[r2SCAN+rVV10 with HSE06 band edges] Sr4As2O [I4/mmm], As vacancy, in the growth that favours it most (remark: further charges may be stable): formation energy at the VBM for charge state +3 = -1.83 eV, formation energy at the VBM for charge state +2 = -1.78 eV, formation energy at the VBM for charge state +1 = -0.87 eV, formation energy at the VBM for charge state 0 = 0.96 eV
[PET-OMat-S (machine-learned potential)] orthorhombic Pt2Ir2Pb4C3N [Fmmm]: lowest q = 0 optical phonon frequency ν_opt (minus sign if imaginary) = -44.75 cm-1